First-principles data

Calculations on potassium hexafluorohafnate (K2HfF6) (C2/c) with r²SCAN yield a Cv (T = 50 K) of 45.9 J/(mol K), a Cv (T = 100 K) of 103.5 J/(mol K), a Cv (T = 200 K) of 169.2 J/(mol K), a Cv (T = 298 K) of 194.4 J/(mol K), a Cv (T = 600 K) of 216.0 J/(mol K) and a Cv (T = 1000 K) of 221.4 J/(mol K).
With r2SCAN+rVV10, we obtain for Ta0.39Zr0.38Hf0.23Ox glass (remark: a learned potential made the glass) a phonon entropy at 300 K of 2.38 k_B per atom and a zero-point energy of 69.7 meV per atom.
With r²SCAN, we obtain for BaIr3Zn2 (P6/mmm) an E_hull of 86 meV per atom, a cohesive energy of 4.63 eV/atom, a N(E_F) of 0.88 per eV per atom, a γ_bare of 12.48 mJ/(mol K²), a ρ of 12.92 g/cc and an energy of formation including the spin-orbit interaction of -0.252 eV/atom.
Calculations on Ge2LaRuSi (I4mm) with r²SCAN yield an E_hull of 66 meV per atom, a cohesive energy of 5.20 eV/atom, a N(E_F) of 0.37 per eV per atom, a γ_bare of 4.35 mJ/(mol K²) and a ρ of 7.10 g/cc.